Computed values

crystal; symmetry; system; theory; remark; result
β1-NiZn; P4/mmm; -; r²SCAN; -; "strongest Raman line efficiency 0 ×10⁻⁹ per cm per sr; total Raman efficiency 0 ×10⁻⁹ per cm per sr"
WSeTe on PtSeTe; -; -; r2SCAN+rVV10 with HSE06 band edges; this method failed a lab check: barrier for holes; hole barrier from the lower sheet into the upper -0.070 eV
InCrO3; R-3; neutral In-on-Cr antisite, 40-atom cell; r²SCAN; -; "theoretical widest gap near the Fermi level 1.754 eV; theoretical gap between filled and empty levels 1.754 eV"
trigonal GaSiAsSe; P3m1, no. 156; calculated at 300 K; r2SCAN+rVV10; -; "frequency below which heat is carried (50%) 59 cm-1; frequency below which heat is carried (90%) 123 cm-1"
monoclinic As2SeS2; P2_1/c, no. 14; -; r2SCAN+rVV10 with HSE06 band edges; -; n type limit below conduction band -0.06 eV
tetragonal Mn-Pd compound MnPd; P4/mmm, no. 123; +3% biaxial strain parallel to (001); EV93; not the ground state; magnetic moment 2.2 μB/atom
monoclinic Y-Mg-Cu compound YMg9Cu3; C2/m, no. 12; -; r²SCAN; -; "states at the Fermi level per eV per atom of its element (Y 4d) 2.00; states at the Fermi level per eV per atom of its element (Cu 3d) 0.083"
Ta5B6(010) (Cmmm)/ZnTe(110) (F-43m) interface; -; -; r2SCAN+rVV10; -; shortest distance across 2.07 Å
monoclinic CaSn2GeTe4; P2/m, no. 10; -; r2SCAN+rVV10; "has imaginary modes; without LO-TO splitting"; highest zone-center phonon 192 cm-1
orthorhombic BiNbO4(121) slab; -; outermost layer O, subsurface O and 2 O, from the bulk band edges; r²SCAN; -; surface ionization energy 7.4 eV
NbVF6; P-1; -; r2SCAN+U; -; magnetisation 0.40 T
tetragonal strontium yttrium vanadium oxide SrY3V4O16; P-4m2, no. 115; -; HSE06; -; "sizes of the largest moments within atomic spheres (O) 0.19 μB; sizes of the largest moments within atomic spheres (V) 0.12 μB"